Simulation summary

At the PBEsol+DMFT level, the LiNbOsSn(110) surface in F4̄3m, cubic (t_film = 6.7 Å) shows an electronic heat capacity coefficient γ of 9.296 mJ/(mol K²).

At the r²SCAN level, LaRh2Sn in R-3m shows an energy above hull of 49 meV/atom, a cohesive energy of 5.27 eV/atom, a states at Fermi level of 0.48 per eV per atom, an unenhanced Sommerfeld coefficient of 4.52 mJ/(mol K²), a density of 8.91 g/cm³ and a formation energy with spin-orbit coupling of -0.748 eV/atom.

At the r2SCAN+rVV10 level, FeCrSe₄ in C2/m, monoclinic shows an energy above hull of 46 meV/atom, a cohesive energy of 3.72 eV/atom, a states at Fermi level of 0.35 per eV per atom, an unenhanced Sommerfeld coefficient of 4.92 mJ/(mol K²) and a density of 5.86 g/cm³.

According to r²SCAN, La₂Ir₃CuSb₄ in P4̄m2, tetragonal has an energy above hull of 39 meV/atom, a cohesive energy of 5.07 eV/atom, a states at Fermi level of 0.42 per eV per atom, an unenhanced Sommerfeld coefficient of 10.0 mJ/(mol K²), a density of 10.62 g/cm³ and a formation energy with spin-orbit coupling of -0.721 eV/atom.

According to PBEsol+DMFT, ScCu₇O₁₂ in Im3̄, cubic has an electronic heat capacity coefficient γ of 26.06 mJ/(mol K²).

According to GGA-PBEsol, K₄CdP₂ in R3̄m, rhombohedral has a lowest optical phonon at the zone centre (negative if imaginary) of 53.18 cm⁻¹, a mean linear thermal expansion coefficient at 300 K of 25.98 10⁻⁶/K, a thermal expansion coefficient across the c axis at 300 K of 34.31 10⁻⁶/K, a thermal expansion coefficient along the c axis at 300 K of 9.318 10⁻⁶/K, a mean Grüneisen parameter at 300 K of 1.208 and a heat capacity at constant pressure at 300 K of 172.76 J/(mol K).

At the r²SCAN level, Suzuki-type Li₆MgCl₈ shows an isochoric heat capacity (50 K) of 75 J/(mol K), an isochoric heat capacity (100 K) of 210 J/(mol K), an isochoric heat capacity (200 K) of 315 J/(mol K), an isochoric heat capacity (298 K) of 345 J/(mol K), an isochoric heat capacity (600 K) of 366 J/(mol K) and an isochoric heat capacity (1000 K) of 372 J/(mol K).

At the r²SCAN level, Ca₂N₂Cl in C2/c, monoclinic shows an energy above hull of 66 meV/atom, a cohesive energy of 4.41 eV/atom, a states at Fermi level of 0.25 per eV per atom, an unenhanced Sommerfeld coefficient of 2.95 mJ/(mol K²) and a density of 2.82 g/cm³.

According to r²SCAN, Li₇Yb₂CuN₄ in Imm2, orthorhombic has an energy above hull of 83 meV/atom, a cohesive energy of 3.35 eV/atom, a states at Fermi level of 0.29 per eV per atom, an unenhanced Sommerfeld coefficient of 9.5 mJ/(mol K²), a density of 4.97 g/cm³ and a formation energy with spin-orbit coupling of -0.632 eV/atom.

At the GGA-PBEsol level, LaAsO4 in I41/a shows a lowest optical phonon at the zone centre (negative if imaginary) of 112.6 cm⁻¹, a mean linear thermal expansion coefficient at 300 K of 6.935 10⁻⁶/K, a mean Grüneisen parameter at 300 K of 1.188, a heat capacity at constant pressure at 300 K of 114.66 J/(mol K) and an entropy at 298.15 K of 121.98 J/(mol K).

According to r2SCAN+rVV10, In₂VTe₄ in P3̄m1, trigonal has an isochoric heat capacity (50 K) of 80.5 J/(mol K), an isochoric heat capacity (100 K) of 133.7 J/(mol K), an isochoric heat capacity (200 K) of 162.4 J/(mol K), an isochoric heat capacity (298 K) of 168.7 J/(mol K), an isochoric heat capacity (600 K) of 172.9 J/(mol K) and an isochoric heat capacity (1000 K) of 174.3 J/(mol K).

According to r²SCAN, PtAg₆Au₁₂ in R3̄, rhombohedral has an energy above hull of 22 meV/atom, a cohesive energy of 3.41 eV/atom, a states at Fermi level of 0.29 per eV per atom, an unenhanced Sommerfeld coefficient of 13.1 mJ/(mol K²), a density of 16.2 g/cm³ and a formation energy with spin-orbit coupling of -0.039 eV/atom.

At the r²SCAN level, nickel-niobium-silicon amorphous alloy (52 at.% Ni, 19 at.% Nb and 29 at.% Si) (remark: a learned potential made the glass) shows a vibrational entropy at 300 K of 3.31 k_B per atom and a zero-point energy of 41.7 meV/atom.

According to r²SCAN, BaMg₇Al₅ in Imm2, orthorhombic has an energy above hull of 22 meV/atom, a cohesive energy of 2.55 eV/atom, a states at Fermi level of 0.38 per eV per atom, an unenhanced Sommerfeld coefficient of 11.6 mJ/(mol K²) and a density of 2.59 g/cm³.

At the r²SCAN level, C14 Laves phase LuRu₂ shows an energy above hull of 0.0 meV/atom, a cohesive energy of 6.03 eV/atom, a states at Fermi level of 1.00 per eV per atom, an unenhanced Sommerfeld coefficient of 7.05 mJ/(mol K²) and a density of 12.29 g/cm³.

At the r2SCAN+rVV10 level, Rb2Ce2ScS6 in C2/m shows an energy above hull of 32 meV/atom, a cohesive energy of 5.05 eV/atom, a states at Fermi level of 0.93 per eV per atom, an unenhanced Sommerfeld coefficient of 24.2 mJ/(mol K²) and a density of 3.55 g/cm³.

At the r²SCAN level, Sr₂RhAu₃In₄ in P4̄m2, tetragonal shows an energy above hull of 68 meV/atom, a cohesive energy of 3.47 eV/atom, a states at Fermi level of 0.49 per eV per atom, an unenhanced Sommerfeld coefficient of 11.6 mJ/(mol K²), a density of 9.11 g/cm³ and a formation energy with spin-orbit coupling of -0.593 eV/atom.

According to r²SCAN, CaAgInF₆ in P4₂nm, tetragonal has an isochoric heat capacity (50 K) of 58.5 J/(mol K), an isochoric heat capacity (100 K) of 115.2 J/(mol K), an isochoric heat capacity (200 K) of 174.6 J/(mol K), an isochoric heat capacity (298 K) of 198.0 J/(mol K), an isochoric heat capacity (600 K) of 216.9 J/(mol K) and an isochoric heat capacity (1000 K) of 221.4 J/(mol K).

At the r²SCAN level, HfZrTiIr in Imm2, orthorhombic shows an energy above hull of 96 meV/atom, a cohesive energy of 6.51 eV/atom, a states at Fermi level of 0.75 per eV per atom, an unenhanced Sommerfeld coefficient of 7.04 mJ/(mol K²), a density of 11.49 g/cm³ and a formation energy with spin-orbit coupling of -0.551 eV/atom.

According to r²SCAN, Zr₄RuPd in P4/mmm, tetragonal has an energy above hull of 22 meV/atom, a cohesive energy of 5.99 eV/atom, a states at Fermi level of 0.83 per eV per atom, an unenhanced Sommerfeld coefficient of 11.70 mJ/(mol K²) and a density of 8.11 g/cm³.

According to PET-OMAD-S (machine-learned potential), MgSi₂ in R3̄m, rhombohedral has a lowest optical phonon at the zone centre (negative if imaginary) of 175.4 cm⁻¹, a mean linear thermal expansion coefficient at 300 K of 11.87 10⁻⁶/K, a thermal expansion coefficient across the c axis at 300 K of 11.77 10⁻⁶/K, a thermal expansion coefficient along the c axis at 300 K of 12.06 10⁻⁶/K, a mean Grüneisen parameter at 300 K of 1.239 and a heat capacity at constant pressure at 300 K of 66.33 J/(mol K).

At the r²SCAN level, Rh₂Ga₅ in C2/c, monoclinic shows an energy above hull of 12 meV/atom, a cohesive energy of 4.07 eV/atom, a states at Fermi level of 0.21 per eV per atom, an unenhanced Sommerfeld coefficient of 3.50 mJ/(mol K²) and a density of 8.29 g/cm³.

According to harmonic phonons (r2SCAN+U, with PBEsol+U's Born charges), Sr₂CrO₃Cl in P4/nmm, tetragonal has a ratio of the lowest phonon gap's upper edge to its lower (1 if there is no gap) by r2SCAN+U of 1.07, a zero-point energy by r2SCAN+U of 51.1 meV per atom, a vibrational entropy at 298 K by r2SCAN+U of 172.2 J/(mol K) and a harmonic heat capacity at 298 K by r2SCAN+U of 147.0 J/(mol K).

According to PBEsol+DMFT, Zr₃Ti₃GaBi₂ in P6̄2m, hexagonal has an electronic heat capacity coefficient γ of 5.373 mJ/(mol K²).